1. HfSeH2 [R-3m, No. 166]: r2SCAN+rVV10 theoretical Eg 0.94 eV
2. BaLaRh2N2 [P-4m2, No. 115]: r2SCAN theoretical Eg 0.00 eV
3. Na2CeYTe4 [P2/m, No. 10]: HSE06 theoretical Eg 1.95 eV
4. SrZn2AlGe [I4mm, No. 107]: HSE06 theoretical Eg 0.00 eV
5. Cd7S2Se2Te3 [R-3m, No. 166]: r2SCAN theoretical Eg 0.00 eV
6. Ni5AuIn9 [P31m, No. 157]: HSE06 theoretical Eg 0.00 eV
7. HfSiO4 [I4_1/amd, No. 141], (001) in-plane biaxial strain of +1%: DSH theoretical Eg 8.64 eV [experiment: unstrained HfSiO4 (amorphous): band gap 6.0 eV]
8. CuMn(PO4)2 [P1, No. 1]: HSE06 theoretical Eg 1.11 eV
9. Ag2TiS3 [P3, No. 143]: HSE06 theoretical Eg 1.55 eV
10. CsBi2F7 [Cmmm, No. 65], at a pressure of 5 GPa: MS0 theoretical Eg 3.88 eV
11. Cs4BrCl3 [Pm-3m, No. 221]: r2SCAN+rVV10 theoretical Eg 5.13 eV
12. C10H8BCl2N2 [P-1, No. 2]: HSE06 theoretical Eg 0.32 eV